Q: What does HSE06 give for Mo substituting for Al in V2AlC MAX phase (P63/mmc) (1 in 8) (remark: doubtful: it includes the strain energy of another functional's geometry)?
A: The energy of substitution is 1.11 eV.

Task: estimate the r²SCAN result for Bi₂PbO₆ (P4₂/mnm).
Answer: Fermi-level DOS projected onto Pb 6s orbitals (per eV per Pb atom) 0.014, Fermi-level DOS projected onto Pb 6p orbitals (per eV per Pb atom) 0.052, Fermi-level DOS projected onto Bi 6s orbitals (per eV per Bi atom) 0.35, Fermi-level DOS projected onto Bi 6p orbitals (per eV per Bi atom) 0.028 and Fermi-level DOS projected onto O 2p orbitals (per eV per O atom) 0.29

Task: estimate the r²SCAN result for VMnRu (P3m1).
Answer: saturation magnetization 0.45 T and spin polarisation at the Fermi level -48 %

Q: What does r²SCAN give for the SnCu₄Sc (110) surface (F-43m) (ScCu₂Sn-terminated, with 2 Cu beneath)?
A: The electron work function is 4.00 eV.

Q: What does r²SCAN give for the V_Te× defect (site 1 of 2) in Sc₆GeAs₂Te₃ (P-1) (36-atom cell, chemical potentials of the pure elements)?
A: The ΔEf is 3.78 eV.

Task: estimate the r²SCAN result for 193Ir Mössbauer spectroscopy of In₄IrMg (I4/mcm).
Answer: Ir Mössbauer isomer shift with respect to iridium metal -0.63 mm/s

Q: What does r²SCAN give for TaLaN₃ (P2₁/c)?
A: The m* of holes at 10° from the a-axis is 0.75 m0, the mh* (10° from c*) is 1.0 m0 and the mh* along b is 1.6 m0.

Q: What does PBEsol give for RbScGeCl6 (P312)?
A: The one-third of the trace of the high-frequency dielectric tensor is 3.263, the direction-averaged n(0) is 1.806 and the optical anisotropy Δn (ne − no) is -0.262.